Calculated properties

* orthorhombic PbCu₂Te₃ in No. 44: MS-PBEl (remark: doubtful: it includes the strain energy of another functional's geometry) energy of formation -0.09 eV per atom
* orthorhombic VCsTeO₆ in No. 46: r2SCAN meta-GGA energy of formation -1.91 eV per atom
* rhombohedral BiPb₂LaO₆ in No. 148: DFT (PBEsol) energy of formation -1.68 eV per atom
* Cu₀.₃₇₅Ag₀.₆₂₅AlSe₂ in No. 122, statistically disordered mixed crystal: r2SCAN meta-GGA energy of formation -0.74 eV per atom
* orthorhombic Ba₃O in No. 67: DFT-LDA (remark: doubtful: it includes the strain energy of another functional's geometry) energy of formation -1.34 eV per atom
* tetragonal AuNi₅ in No. 123: MS0 energy of formation 0.07 eV per atom
* skutterudite-type NiSb₃: r2SCAN meta-GGA energy of formation -0.13 eV per atom
* InZr2S4 in P2/m: r²SCAN+rVV10 energy of formation -1.51 eV per atom
* Ge2Te2SSe in Cm: HSE06+D3(BJ) energy of formation -0.13 eV per atom
* monoclinic CaAg₂SiSSe₃ in No. 8: DFT (PBEsol) energy of formation -0.69 eV per atom
* chalcopyrite CuGaTe2 in I-42d: DFT (PBEsol) energy of formation -0.24 eV per atom [experiment: formation enthalpy = -168.2 kJ/mol]
* monoclinic Rb₃KB₄F₁₆ in No. 11: r2SCAN meta-GGA energy of formation -3.25 eV per atom
* monoclinic Na₂Ba₃C₄N₈ in No. 14: r²SCAN+rVV10 energy of formation -0.90 eV per atom
* monoclinic Sn₂CdCaSe₄ in No. 10: r²SCAN+rVV10 energy of formation -0.92 eV per atom
* orthorhombic In₅Cu₂Y in No. 71: r2SCAN meta-GGA energy of formation -0.16 eV per atom
* monoclinic Na₆Si₃OS₈ in No. 14: DFT (PBEsol) energy of formation -1.21 eV per atom
* rhombohedral Al₂GaGe in No. 160: TM (remark: doubtful: it includes the strain energy of another functional's geometry) energy of formation 0.11 eV per atom
* monoclinic CdSbO₂F in No. 11: MS-B86bl (remark: doubtful: it includes the strain energy of another functional's geometry) energy of formation -1.39 eV per atom
* orthorhombic Ac₂Ba₂S₅ in No. 64: r²SCAN+rVV10 energy of formation -2.53 eV per atom
* hexagonal Ga₃InSb₃As in No. 186: r²SCAN+rVV10 energy of formation -0.21 eV per atom
* Pd3TiO5 in P2/m: HSE06 hybrid DFT energy of formation -1.40 eV per atom
* monoclinic Mo₂Nb₃C in No. 11, without spin polarization: r2SCAN meta-GGA energy of formation -0.24 eV per atom
* orthorhombic MoSi₃ in No. 57: r2SCAN meta-GGA energy of formation -0.21 eV per atom
* BaMg3O4 in Cmmm: DFT (PBEsol) energy of formation -2.36 eV per atom